DFT results

With r2SCAN+rVV10, we obtain for Sc(NO3)3·5H2O (P-1, triclinic) an O 2p orbital occupancy per atom of 4.7 and a centre of gravity of the occupied O 2p states with respect to the top of the valence band of -3.46 eV.
Calculations on Cs1 F6 K2 W1 (P2_1/c, monoclinic) with r2SCAN+U yield a Cs 5p orbital occupancy per atom of 5.9, a centre of gravity of the occupied Cs 5p states with respect to the top of the valence band of -8.48 eV, a K 3p orbital occupancy per atom of 6.0, a centre of gravity of the occupied K 3p states with respect to the top of the valence band of -13.30 eV, a W 5d orbital occupancy per atom of 3.8 and a centre of gravity of the occupied W 5d states with respect to the top of the valence band of -2.45 eV.
With r2SCAN meta-GGA, we obtain for Bi1 Ga4 In2 (P2/m, monoclinic) an In 5s orbital occupancy per atom of 1.2, an indium 5s band centre (filled states only, Fermi level at zero) of -4.66 eV, an In 5p orbital occupancy per atom of 1.7, an indium 5p band centre (filled states only, Fermi level at zero) of -3.64 eV, a Ga 4s orbital occupancy per atom of 1.3 and a gallium 4s band centre (filled states only, Fermi level at zero) of -5.32 eV.
With r2SCAN meta-GGA, we obtain for Cu9 Hf1 In2 (R-3m, rhombohedral) an In 5p orbital occupancy per atom of 2.6 and an indium 5p band centre (filled states only, Fermi level at zero) of -3.82 eV.
Calculations on Cu4 Mg1 Pd5 (P4/mmm, tetragonal) with r2SCAN meta-GGA yield a Pd 4d orbital occupancy per atom of 9.5, a palladium 4d band centre (filled states only, Fermi level at zero) of -2.65 eV, a Cu 3d orbital occupancy per atom of 9.8 and a copper 3d band centre (filled states only, Fermi level at zero) of -2.00 eV.
With r2SCAN meta-GGA, we obtain for Ba2 Rh2 Si1 (C2/c, monoclinic) a Ba 5p orbital occupancy per atom of 5.9, a barium 5p band centre (filled states only, Fermi level at zero) of -13.74 eV, a Rh 4d orbital occupancy per atom of 8.7, a rhodium 4d band centre (filled states only, Fermi level at zero) of -2.14 eV, a Si 3p orbital occupancy per atom of 3.0 and a silicon 3p band centre (filled states only, Fermi level at zero) of -3.13 eV.
With r2SCAN+rVV10, we obtain for C12H6MnN2O4 (C2/c) a N 2p orbital occupancy per atom of 3.5, a centre of gravity of the occupied N 2p states with respect to the top of the valence band of -5.31 eV, a H 1s orbital occupancy per atom of 0.6 and a centre of gravity of the occupied H 1s states with respect to the top of the valence band of -7.02 eV.
With r2SCAN+U, we obtain for Ag2 Cu1 Mn1 O4 (P2/m, monoclinic) an O 2p orbital occupancy per atom of 5.0 and a centre of gravity of the occupied O 2p states with respect to the top of the valence band of -4.45 eV.
With r2SCAN+U, we obtain for Ba2 Co1 O6 Rh1 (I4/mmm, tetragonal) an O 2p orbital occupancy per atom of 5.1 and an oxygen 2p band centre (filled states only, Fermi level at zero) of -2.87 eV.
Calculations on Cu9 Sn2 Y1 (P4/mbm, tetragonal) with r2SCAN meta-GGA yield a Sn 5p orbital occupancy per atom of 3.3 and a tin 5p band centre (filled states only, Fermi level at zero) of -3.68 eV.
With r2SCAN meta-GGA, we obtain for C1 P2 S3 Sc6 (C2/m, monoclinic) a Sc 3d orbital occupancy per atom of 1.8, a scandium 3d band centre (filled states only, Fermi level at zero) of -3.50 eV, a C 2p orbital occupancy per atom of 3.5, a carbon 2p band centre (filled states only, Fermi level at zero) of -2.47 eV, a P 3p orbital occupancy per atom of 4.1 and a phosphorus 3p band centre (filled states only, Fermi level at zero) of -3.43 eV.
Calculations on CsKGeS3 (C2/m) with r2SCAN+rVV10 yield a Ge 4p orbital occupancy per atom of 2.2, a S 3p orbital occupancy per atom of 4.9 and a centre of gravity of the occupied S 3p states with respect to the top of the valence band of -1.40 eV.
Calculations on Mg1 Si1 Zn1 (Pnma, orthorhombic) with r2SCAN meta-GGA yield a Zn 3d orbital occupancy per atom of 10, a zinc 3d band centre (filled states only, Fermi level at zero) of -8.14 eV, a Si 3p orbital occupancy per atom of 4.3 and a silicon 3p band centre (filled states only, Fermi level at zero) of -3.30 eV.
With r2SCAN+rVV10, we obtain for Bi1 Cs2 Te3 (Cmcm, orthorhombic) a Cs 5p orbital occupancy per atom of 6.0, a cesium 5p band centre (filled states only, Fermi level at zero) of -9.42 eV, a Bi 6s orbital occupancy per atom of 2.0, a bismuth 6s band centre (filled states only, Fermi level at zero) of -11.38 eV, a Bi 6p orbital occupancy per atom of 2.6 and a Te 5s orbital occupancy per atom of 1.9.
With r2SCAN+U, we obtain for Nb3 O10 U1 (Fddd, orthorhombic) an O 2p orbital occupancy per atom of 4.7 and a centre of gravity of the occupied O 2p states with respect to the top of the valence band of -3.70 eV.
Calculations on CsRh5Te8 (C2/m) with r2SCAN+rVV10 yield a Cs 5p orbital occupancy per atom of 6.0, a cesium 5p band centre (filled states only, Fermi level at zero) of -9.70 eV, a Rh 4d orbital occupancy per atom of 8.3, a rhodium 4d band centre (filled states only, Fermi level at zero) of -2.85 eV, a Te 5s orbital occupancy per atom of 1.8 and a tellurium 5s band centre (filled states only, Fermi level at zero) of -11.89 eV.
Calculations on Ba1 Si2 (P6/mmm, hexagonal) with r2SCAN meta-GGA yield a Ba 5p orbital occupancy per atom of 6.0, a barium 5p band centre (filled states only, Fermi level at zero) of -13.73 eV, a Si 3p orbital occupancy per atom of 3.3 and a silicon 3p band centre (filled states only, Fermi level at zero) of -3.68 eV.
With r2SCAN meta-GGA, we obtain for La15Ge9O (P63mc) a Ge 4p orbital occupancy per atom of 3.0, a germanium 4p band centre (filled states only, Fermi level at zero) of -1.69 eV, an O 2p orbital occupancy per atom of 4.8 and an oxygen 2p band centre (filled states only, Fermi level at zero) of -5.01 eV.
Calculations on SrCaAu2 (Amm2) with r2SCAN meta-GGA yield an Au 5d orbital occupancy per atom of 9.9 and a gold 5d band centre (filled states only, Fermi level at zero) of -4.77 eV.
With r2SCAN meta-GGA, we obtain for Ba2 In2 Sr1 (C2/m, monoclinic) a Ba 5p orbital occupancy per atom of 6.0, a barium 5p band centre (filled states only, Fermi level at zero) of -14.32 eV, an In 5s orbital occupancy per atom of 1.5, an indium 5s band centre (filled states only, Fermi level at zero) of -5.05 eV, an In 5p orbital occupancy per atom of 3.1 and an indium 5p band centre (filled states only, Fermi level at zero) of -1.08 eV.
Calculations on Br4 H1 Tl3 (Pmn2_1, orthorhombic) with r2SCAN+rVV10 yield a Tl 6s orbital occupancy per atom of 1.9, a centre of gravity of the occupied Tl 6s states with respect to the top of the valence band of -3.81 eV, a Tl 6p orbital occupancy per atom of 0.9, a H 1s orbital occupancy per atom of 0.6, a centre of gravity of the occupied H 1s states with respect to the top of the valence band of -5.78 eV and a Br 4p orbital occupancy per atom of 5.3.
With r2SCAN+U+rVV10, we obtain for Cl6 Mn1 Na2 Pb1 (R3, rhombohedral) a Pb 6s orbital occupancy per atom of 2.0, a centre of gravity of the occupied Pb 6s states with respect to the top of the valence band of -6.13 eV, a Pb 6p orbital occupancy per atom of 1.2, a Mn 3d orbital occupancy per atom of 5.2, a centre of gravity of the occupied Mn 3d states with respect to the top of the valence band of -2.78 eV and a Cl 3p orbital occupancy per atom of 5.6.
Calculations on Al1 Li4 O6 Rh1 (C2, monoclinic) with r2SCAN meta-GGA yield an Al 3p orbital occupancy per atom of 0.6, an aluminum 3p band centre (filled states only, Fermi level at zero) of -4.73 eV, a Rh 4d orbital occupancy per atom of 6.7, a rhodium 4d band centre (filled states only, Fermi level at zero) of -4.34 eV, an O 2p orbital occupancy per atom of 5.1 and an oxygen 2p band centre (filled states only, Fermi level at zero) of -3.24 eV.
Calculations on B1 Cu1 In1 Ir2 (P4/mmm, tetragonal) with r2SCAN meta-GGA yield an In 5p orbital occupancy per atom of 2.1, an indium 5p band centre (filled states only, Fermi level at zero) of -4.40 eV, a B 2p orbital occupancy per atom of 2.7 and a boron 2p band centre (filled states only, Fermi level at zero) of -5.50 eV.
Calculations on C12H8Br2O4S2 (C2/c) with r2SCAN+rVV10 yield a C 2p orbital occupancy per atom of 2.5, a centre of gravity of the occupied C 2p states with respect to the top of the valence band of -6.50 eV, a H 1s orbital occupancy per atom of 0.6, a centre of gravity of the occupied H 1s states with respect to the top of the valence band of -6.57 eV, an O 2p orbital occupancy per atom of 4.1 and a centre of gravity of the occupied O 2p states with respect to the top of the valence band of -5.93 eV.
Calculations on C10H8ClMnN3O2 (P-1) with r2SCAN+rVV10 yield a Mn 3d orbital occupancy per atom of 5.2, a centre of gravity of the occupied Mn 3d states with respect to the top of the valence band of -1.78 eV, a C 2p orbital occupancy per atom of 2.6, a centre of gravity of the occupied C 2p states with respect to the top of the valence band of -5.80 eV, an O 2p orbital occupancy per atom of 4.7 and a centre of gravity of the occupied O 2p states with respect to the top of the valence band of -4.34 eV.
Calculations on Au1 In3 K1 (I4mm, tetragonal) with r2SCAN meta-GGA yield an In 5p orbital occupancy per atom of 2.1 and an indium 5p band centre (filled states only, Fermi level at zero) of -2.75 eV.
Calculations on Cu1 Pt1 Ru1 Ti1 (Pmmm, orthorhombic) with r2SCAN meta-GGA yield a Cu 3d orbital occupancy per atom of 9.6 and a copper 3d band centre (filled states only, Fermi level at zero) of -2.99 eV.
Calculations on Bi2 Ga1 In8 (C2/m, monoclinic) with r2SCAN meta-GGA yield a Ga 4p orbital occupancy per atom of 2.0, a gallium 4p band centre (filled states only, Fermi level at zero) of -3.57 eV, a Bi 6s orbital occupancy per atom of 1.8, a bismuth 6s band centre (filled states only, Fermi level at zero) of -10.73 eV, a Bi 6p orbital occupancy per atom of 3.1 and a bismuth 6p band centre (filled states only, Fermi level at zero) of -2.63 eV.
Calculations on Cs2 F7 Np1 (C2/c, monoclinic) with r2SCAN+U yield a Cs 5p orbital occupancy per atom of 5.9, a centre of gravity of the occupied Cs 5p states with respect to the top of the valence band of -5.48 eV, a Np 6d orbital occupancy per atom of 1.3, a centre of gravity of the occupied Np 6d states with respect to the top of the valence band of -3.82 eV, a Np 5f orbital occupancy per atom of 3.3 and a centre of gravity of the occupied Np 5f states with respect to the top of the valence band of -1.64 eV.
With r2SCAN meta-GGA, we obtain for Al9 Ba1 Pd1 (P6_3/mmc, hexagonal) a Ba 5p orbital occupancy per atom of 5.9, a barium 5p band centre (filled states only, Fermi level at zero) of -13.80 eV, a Pd 4d orbital occupancy per atom of 9.3, a palladium 4d band centre (filled states only, Fermi level at zero) of -5.01 eV, an Al 3p orbital occupancy per atom of 2.2 and an aluminum 3p band centre (filled states only, Fermi level at zero) of -3.72 eV.
Calculations on Ni6 Pt2 V1 (C2/m, monoclinic) with r2SCAN meta-GGA yield a V 3d orbital occupancy per atom of 3.9, a vanadium 3d band centre (filled states only, Fermi level at zero) of -2.77 eV, a Ni 3d orbital occupancy per atom of 8.8, a nickel 3d band centre (filled states only, Fermi level at zero) of -2.15 eV, a Pt 5d orbital occupancy per atom of 9.0 and a platinum 5d band centre (filled states only, Fermi level at zero) of -4.30 eV.